{"compound": "Hf2N2O", "space_group": "I4/mmm", "method": "SevenNet-0+D3(BJ) (machine-learned potential)", "volume of the unit cell (Z = 2) [Å³]": 171.6, "volume per atom [Å³]": 17.16}
{"compound": "D022 CrNi3", "method": "PET-OMat-S (machine-learned potential)", "remark": "not the ground state", "volume of the unit cell (Z = 2) [Å³]": 87.62}
{"compound": "Cd3MgS3Se", "space_group": "Cm", "method": "DFT (PBEsol)", "volume of the unit cell [Å³]": 399.7, "number of formula units Z": 2}
{"compound": "CoGeNS2", "space_group": "P-3", "method": "r2SCAN+rVV10", "volume of the unit cell (Z = 6) [Å³]": 404.1}
{"compound": "U3PdPt2In3", "space_group": "P-6", "method": "DFT (PBEsol)", "volume of the unit cell [Å³]": 188.4, "number of formula units Z": 1}
{"compound": "Li4AgBr5 (lithium silver bromide)", "space_group": "R3m", "method": "PET-OMat-S (machine-learned potential)", "volume of the unit cell (hexagonal axes, Z = 3) [Å³]": 803.8}
{"compound": "AuSnIrSe3 (gold tin iridium selenide)", "space_group": "Cmcm", "method": "DFT (r2SCAN)", "volume of the unit cell [Å³]": 557.5, "number of atoms in the cell": 24}
{"compound": "Ta-Ti-W compound TaTiW2", "space_group": "Pmmm", "method": "DFT (PBEsol)", "volume of the unit cell (Z = 1) [Å³]": 64.27}
{"compound": "Cu2PS6Sb", "space_group": "Cm", "method": "DFT (r2SCAN)", "volume of the unit cell (20 atoms) [Å³]": 471.0}
{"compound": "YW4Cu3O12 (yttrium tungsten copper oxide)", "space_group": "Im-3", "method": "r2SCAN+rVV10", "volume of the unit cell [Å³]": 431.1, "number of formula units Z": 2}
{"compound": "PdZnF6 (palladium zinc fluoride)", "space_group": "R-3", "method": "hybrid DFT (HSE06)", "volume of the unit cell (hexagonal axes) [Å³]": 305.9, "number of atoms in the cell": 24, "volume per atom [Å³]": 12.75}
{"compound": "V-Mo-Cr compound V2MoCr", "space_group": "Fm-3m", "method": "DFT (PBEsol)", "volume of the unit cell [Å³]": 207.9, "number of atoms in the cell": 16, "volume per atom [Å³]": 12.99}
{"compound": "2H-AlP", "method": "DFT (PBE)", "volume of the unit cell [Å³]": 83.44, "number of atoms in the cell": 4}
{"compound": "AsB2P", "space_group": "Pmc2_1", "method": "DFT (PBEsol)", "volume of the unit cell [Å³]": 99.96, "number of formula units Z": 2}
{"compound": "GeSSe3Sn", "space_group": "P1", "method": "rev-vdW-DF2", "volume of the unit cell [Å³]": 143.7, "number of atoms in the cell": 6, "volume per atom [Å³]": 23.95}
{"compound": "ScPb2TaSe6", "space_group": "Fm-3m", "method": "DFT (PBEsol)", "volume of the unit cell [Å³]": 1036, "number of atoms in the cell": 40, "volume per atom [Å³]": 25.89}
{"compound": "F2H12Mg7", "space_group": "P2/m", "method": "hybrid DFT (HSE06)", "volume of the unit cell (42 atoms) [Å³]": 430.1, "volume per atom [Å³]": 10.24}
{"compound": "CuAl2-type NiZr2", "method": "r2SCAN+rVV10", "volume of the unit cell (Z = 4) [Å³]": 217.4, "volume per atom [Å³]": 18.12}
{"compound": "CrP (chromium phosphide)", "space_group": "Pnma", "method": "DFT (r2SCAN)", "volume of the unit cell [Å³]": 111.4, "number of formula units Z": 4, "volume per atom [Å³]": 13.92}
{"compound": "CuSb2PtO6", "space_group": "R3", "method": "MACE-MPA-0 (machine-learned potential)", "volume of the unit cell (hexagonal axes, Z = 3) [Å³]": 425.7}
{"compound": "PuP2O7", "space_group": "Pa-3", "method": "r2SCAN+U", "volume of the unit cell (Z = 4) [Å³]": 688.4, "volume per atom [Å³]": 17.21}
{"compound": "Os-Hg-Zn-Ga compound Os2HgZn4Ga", "space_group": "R-3m", "method": "PET-OMAD-S (machine-learned potential)", "volume of the unit cell (hexagonal axes, Z = 3) [Å³]": 345.2, "volume per atom [Å³]": 14.38}
{"compound": "AsGa3InSb3", "space_group": "Pm", "method": "DFT (PBEsol)", "volume of the unit cell [Å³]": 227.3, "number of atoms in the cell": 8}
{"compound": "Cu3Ni2Al3S8", "space_group": "P1", "method": "DFT (r2SCAN)", "volume of the unit cell (Z = 1) [Å³]": 289.4, "volume per atom [Å³]": 18.09}